DFT results

Formula  Symmetry  System  Method  Calculated band-gap energy [eV]
monoclinic dimethyltellurium diiodide  C2/c, #15  -  DFT-HSE06  2.56
hexagonal Ca2RhIn3  P6_3/mmc, #194  -  DFT-r2SCAN  0.00
MgCN2  R-3m  +1.5% biaxial strain in the (0001) plane  DFT-HSE06  5.23
monoclinic vanadium diphosphide  C2/m, #12  -0.8% axial strain in the [001] direction  r2SCAN+D3(BJ)  0.00
orthorhombic GeSi6C  Amm2, #38  -1.5% axial strain in the [001] direction  DFT-HSE06  0.00
triclinic TaHI6  P-1, #2  -  r2SCAN+rVV10  1.02
tetragonal Sr2RhIr3Sn4  P-4m2, #115  -  DFT-HSE06  0.00
orthorhombic Li2PbGeSe2S2  Fmm2, #42  -  DSH  3.03
tetragonal Y2Mo2O7  I4_1/a, #88  -  GW (G0W0 from HSE06)  1.26
cubic TaIrSi  F-43m, #216  -1.5% axial strain in the [111] direction  DSH  1.25
monoclinic Sr2AuBiO6  C2/m, #12  -  LDA (VWN)  1.33
Hf4TiTa  Amm2  -  DFT-HSE06  0.00